First-principles data

## ordered AlSb₀.₂₅As₀.₇₅ in #215, Mn atom occupying an Al lattice site
r2SCAN+rVV10 with HSE06 band edges results
FWHM at 300 K of the luminescence from electron capture by a centre of charge 0: 0.23 eV

## titanium cobalt silicide (TiCo₆Si₅) in #65, at 6 GPa
PBEsol+DMFT results
maximum PM-phase persistent d-shell moment: 0.202 μB
max. d-shell μ_inst: 1.584 μB
m*/m_band: 1.363

## Sn₄As₃Se in #12
r2SCAN+rVV10 results
elastic stiffness constant C46: -5.8 GPa

## InGa₅TeSe₅ in #8
rVV10 results
remark: doubtful: the gap is so narrow that the bands may be crossed or inverted
computed smallest valence-to-conduction band gap at the same k-point: 0.120 eV

## intermetallic YScMgCo in #99
DFT (r2SCAN) results
absorptive part of the interband relative permittivity at 3 eV: 9.6
absorptive part of the interband relative permittivity at 5 eV: 6.6

## amorphous Ho0.9Hf0.1O1.55 on GaN
r2SCAN with hybrid band edges results
remark: a learned potential made the glass; this method failed a lab check: barrier for electrons; 4f levels left out
conduction-band offset ΔE_c (Ho₀.₉Hf₀.₁O₁.₅₅ relative to GaN): 1.096 eV

## yttrium gallium telluride (YGaTe₃) in #40
HSE06+SOC results
intrinsic σ/τ along the a axis at 600 K: 0.0018 ×10¹⁸ per Ω m s
intrinsic σ/τ along the a axis at 900 K: 0.048 ×10¹⁸ per Ω m s
σ_bb/τ at zero doping and T = 600 K: 0.00032 ×10¹⁸ per Ω m s
σ_bb/τ at zero doping and T = 900 K: 0.0074 ×10¹⁸ per Ω m s
σ_cc/τ at zero doping and T = 600 K: 0.00068 ×10¹⁸ per Ω m s
σ_cc/τ at zero doping and T = 900 K: 0.021 ×10¹⁸ per Ω m s

## Ba₆Se₃TeS₂ in #12
v2-sregTM results
computed smallest valence-to-conduction band gap at the same k-point: 1.972 eV

## AsTeSe₃ in #11
r2SCAN+rVV10 results
mean atoms-in-molecules (AIM) charge on As: 0.55 e
mean atoms-in-molecules (AIM) charge on Te: 0.64 e
mean atoms-in-molecules (AIM) charge on Se: -0.39 e

## K2Pd3Tl in R-3m
DFT (r2SCAN) results
bare Drude plasma energy: 4.09 eV
minimum unscreened ħω_p over polarizations: 3.22 eV
lowest plasmon frequency: 7.48 eV
plasmonic quality factor −ε_1/ε_2 at 633 nm: 0.04
solar absorptance of an opaque sample: 48 %
T_lum (film thickness 10 nm): 31 %

## cadmium chloride (CdCl₆) in #2
r2SCAN+rVV10 results
computed bandgap energy: 2.67 eV

## intermetallic YPtSn in #189
DFT (r2SCAN) results
maximum phonon frequency: 197 cm-1
centroid of the phonon DOS: 121 cm-1
Debye temperature from the mean phonon frequency: 232 K
largest phonon band gap: 0 cm-1
zero-point energy: 22.5 meV/atom
isochoric specific heat capacity (298 K): 0.180 kJ/(kg K)

## intermetallic W₂RuCu in #123
r2SCAN-L results
near-Fermi-level density of states (DOS, window half-width ≈ 0.2 eV): 0.590 states/eV per atom
⟨v_F⟩: 4.721 10⁵ m/s

## intermetallic NbRh₃ in #221
DFT (r2SCAN) results
K_0: 273 GPa

## K₃Sb₄O₁₀(BO₃) in #2
DFT (r2SCAN) results
energy above the hull (EAH): 0.0 meV/atom
atomisation energy per atom: 4.51 eV/atom
density: 4.54 g cm⁻³
formation energy with SOC: -1.844 eV/atom

## intermetallic Nb₆W₅Al in #71
DFT (r2SCAN) results
density of states at the Fermi level with spin-orbit coupling: 0.57 per eV per atom
cohesive energy with SOC: 6.71 eV/atom

## Hf₃O₅(O₂) in #11
r2SCAN+rVV10 results
mean atomic volume: 11.2 A^3/atom

## intermetallic NpCu₄Al₈ in #139
DFT (r2SCAN) results
mean atomic volume: 15.0 A^3/atom

## barium gold arsenide (Ba₂AuAs) in #160
hybrid DFT (HSE06) results
computed bandgap energy: 1.09 eV

## Pm-3m TiIr3(100) on Fm-3m SrSe(100)
r2SCAN+rVV10 results
minimum distance across the interface d_min: 2.69 Å
interfacial dipole: 2.52 eV

## tantalum cobalt arsenide (Ta₂CoAs) in #38
DFT (r2SCAN) results
mean atomic volume: 15.2 A^3/atom

## calcium copper oxide (CaCu₂O₂) in #141
r2SCAN shifted to the HSE06 gap results
ordinary-ray index of refraction at a wavelength of 589 nm: 2.50
c-axis refractive index at 589 nm: 2.37

## Hf₅Ge₃ (10-10) on top of cubic TaN (100)
r2SCAN+rVV10 results
work of separation: 3.61 J m-2
minimum distance across the interface d_min: 2.04 Å
contact potential difference Φ(Hf₅Ge₃) − Φ(TaN): 0.653 eV

## calcium gold silicide (CaAu₄Si₂) in #65
DFT (r2SCAN) results
density of states at the Fermi level: 0.37 per eV per atom

## CuFeS2 in I-42d
DFT (r2SCAN) results
electron density-of-states effective mass: 1.8 m_0
N_C (300 K): 6.3e+19 cm^-3
energy separation to the next conduction band of the same spin: 0.13 eV
effective mass of holes: 1.1 m_0
hole DOS mass m_dh: 1.9 m_0
valence band effective density of states N_v at 300 K: 6.5e+19 cm^-3

## NpH₂F₄ in #10
r2SCAN+rVV10 results
magnetization: 0.33 T

## Ag₂MnGeS₄ in #33
DFT (r2SCAN) results
occupation n_4p per Ge atom: 2.2
occupation n_3p per S atom: 4.8
VBM-referenced center of mass of the occupied S 3p partial DOS: -3.18 eV

## (100) intermetallic Pt₂NiCu₃ surface in #12, 15.6 Å film
r2SCAN-L results
computed bandgap energy: 0.00 eV

## calcium aluminum nitride (Ca₄Al₂N) in #141
DFT (r2SCAN) results
Ca–N nearest-neighbor distance: 2.35 Å
minimum Al–Al interatomic distance: 2.97 Å

## YTe₂S in #63
DFT (r2SCAN) results
300 K resistivity of 8-nm-wide square nanowires calculated with the r²SCAN functional: 25.9 uOhm cm

## (101) spinel CuInSnS₄ surface in #74
r2SCAN+rVV10 results
specific surface energy: 0.65 J m-2

## ordered In₀.₂Al₀.₈Sb in #44, Mg atom occupying an In lattice site, in the growth that favours it most
r2SCAN+rVV10 with HSE06 band edges results
formation energy for E_F in the middle of the band gap: 0.03 eV